{"formula": "BaCO3", "sg": "R3m", "xc": "r2SCAN + SOC", "VB spin splitting [meV]": 0.00, "conduction-band spin splitting [meV]": 0.00}
{"formula": "Pd6AuIn5", "sg": "Immm", "case": "(001) surface, 13.6 Å film", "xc": "DFT-PBEsol", "electronic density of states near the Fermi level (within about 0.2 eV) [states/eV per atom]": 0.429}
{"formula": "Sr2Au6Ge3", "sg": "No. 189", "xc": "DFT-r2SCAN", "reflectance dip wavelength [nm]": 430, "reflectance at the dip minimum [%]": 41}
{"formula": "AuP", "sg": "No. 74", "xc": "HSE06 + SOC", "intrinsic Seebeck coefficient along the a axis at 900 K [μV K⁻¹]": -110, "S_b (undoped, 900 K) [μV K⁻¹]": -536, "thermoelectric power of the undoped crystal parallel to the c axis at 900 K [μV K⁻¹]": -308}
{"formula": "MgZn2O3", "sg": "Imm2", "case": "interstitial Zn, in the growth that favours it most", "xc": "r2SCAN with HSE06 band edges", "remark": "further charges may be stable", "E_f(q = +2, E_F = E_VBM) [eV]": -1.80}
{"formula": "Fr2TlFeO4", "sg": "No. 82", "xc": "DFT-HSE06", "largest sphere-integrated Fe moment magnitude [μ_B]": 3.78, "largest sphere-integrated O moment magnitude [μ_B]": 0.13}
{"formula": "Ga5N2As3", "sg": "I-4m2", "xc": "B1WC", "computed E_g (direct) [eV]": 0.816}
{"formula": "Sr2(CN2)Cl2", "sg": "No. 12", "case": "antisite N on the Cl sublattice", "xc": "r2SCAN with HSE06 band edges", "remark": "further charges may be stable", "unpaired-electron count n_unp at a net charge of +1": 1, "unpaired-electron count n_unp at a net charge of 0": 2, "unpaired-electron count n_unp at a net charge of -1": 1, "unpaired-electron count n_unp at a net charge of -2": 0.00}
{"formula": "MnFe8", "sg": "No. 139", "xc": "DFT-PBEsol", "transverse wave speed c_T in a polycrystalline solid [km/s]": 3.589, "Debye characteristic temperature from elastic data [K]": 539.6}
{"formula": "Ba3MgIr2O9", "sg": "No. 164", "xc": "DFT-r2SCAN", "average Bader volume of Ba [Å3]": 20.7, "average Bader volume of Mg [Å3]": 4.7, "average Bader volume of Ir [Å3]": 11.0, "average Bader volume of O [Å3]": 12.0}
{"formula": "CuGaSnSe4", "sg": "No. 82", "case": "mobile holes (h⁺)", "xc": "r2SCAN + SOC", "remark": "The undoped crystal's own electrons and holes change the coefficient by 10 μV/K or more up to 10¹⁹ per cm³ at 900 K, and the second set's often at heavier doping and lower temperature too. Those values hang on the gap, and on giving electrons and holes the same relaxation time. r2SCAN usually makes a gap too narrow. HSE06 gives these bands a gap of 1.31 eV", "thermoelectric power at 600 K and a carrier density of 1e+18 cm⁻³ [μV K⁻¹]": 681, "thermoelectric power at 600 K and a carrier density of 1e+19 cm⁻³ [μV K⁻¹]": 489, "thermoelectric power at 600 K and a carrier density of 1e+20 cm⁻³ [μV K⁻¹]": 298, "thermoelectric power at 600 K and a carrier density of 1e+21 cm⁻³ [μV K⁻¹]": 139}
{"formula": "Ba3Pt4Sb4", "sg": "No. 71", "xc": "r2SCAN+rVV10", "ΔE_f [eV per atom]": -0.95}
{"formula": "CeGdSe4S2", "sg": "No. 38", "xc": "r2SCAN+rVV10", "EFG V_zz (Gd) [×10²¹ V/m²]": 1.59, "asymmetry parameter η of the Gd EFG tensor": 0.11, "magnitude of C_Q(Gd) [MHz]": 48.9, "highest zero-field quadrupole resonance frequency of the Gd nuclei [MHz]": 24.5}
{"formula": "BiSn4TeSe2", "sg": "P2/m", "xc": "r2SCAN+rVV10", "mean Bader effective charge Q_B of Bi [e]": -0.42, "mean Bader effective charge Q_B of Sn [e]": 0.70, "mean Bader effective charge Q_B of Te [e]": -0.68, "mean Bader effective charge Q_B of Se [e]": -0.85}
{"formula": "Mn3Ga", "sg": "Fm-3m", "xc": "PBEsol+DMFT", "remark": "not the ground state", "largest local d moment surviving at long times in the paramagnet [μ_B]": 3.527, "instantaneous d-shell moment (maximum over sites) [μ_B]": 3.696}
{"formula": "Cr(BF4)2", "sg": "No. 12", "xc": "r2SCAN+U+rVV10", "magnitude of C_Q(B) [MHz]": 0.760, "highest zero-field quadrupole resonance frequency of the B nuclei [MHz]": 0.418}
{"formula": "Sr2Au4In3Al", "sg": "P-4m2", "xc": "DFT-r2SCAN", "L*": 87, "CIELAB red-green coordinate a*": -3, "b*": 6, "CIELAB chroma": 6}
{"formula": "MoPd2", "sg": "No. 139", "xc": "DFT-r2SCAN", "basal-plane ρλ [10⁻¹⁶ Ω m²]": 19.54, "ρ_0 × λ (∥ c) [10⁻¹⁶ Ω m²]": 14.35}
{"formula": "wurtzite gallium(III) nitride", "sg": "No. 186", "case": "Al–C complex (Al_Ga–C_N)", "xc": "DFT-r2SCAN", "metastable (+/0) donor level above the valence band [eV]": -0.12}
{"formula": "K2Na2ThS4", "sg": "No. 12", "xc": "DFT-r2SCAN", "avg. NN distance at the Na site (4 neighbors) [Å]": 2.751}
{"formula": "Ta5Mo", "sg": "Cmmm", "case": "(010) surface, 6.9 Å film", "xc": "N12", "work function φ [eV]": 4.55}
{"formula": "Fr2UBr6", "sg": "No. 225", "xc": "r2SCAN+U shifted to the HSE06 gap", "long-wavelength index of refraction": 1.78, "high-frequency dielectric constant": 3.16, "refractive index n (λ = 589 nm)": 1.81, "V_d": 28, "photon energy at which the direct absorption coefficient reaches 1 μm⁻¹ [eV]": 3.20, "computed excess of the optical onset over the energy gap [eV]": 0.16}
{"formula": "HgHfGeO5", "sg": "No. 15", "xc": "DFT-HSE06", "computed E_g^dir [eV]": 3.62, "computed E_g^SOC [eV]": 3.51, "computed E_g^dir (with SOC) [eV]": 3.59}
{"formula": "Sr2Ca4Bi3F2", "sg": "No. 139", "xc": "r2SCAN+rVV10", "bare plasma frequency ω_pl [eV]": 1.77, "root-mean-square Fermi velocity [×10⁵ m/s]": 2.60, "product of resistivity and mean free path [×10⁻¹⁶ Ω m²]": 43.9, "plasma frequency along the direction where it is lowest [eV]": 0.71, "maximum plasma frequency [eV]": 2.11, "product of bulk resistivity and mean free path (ρ_0λ) along the optimal axis [×10⁻¹⁶ Ω m²]": 31.7}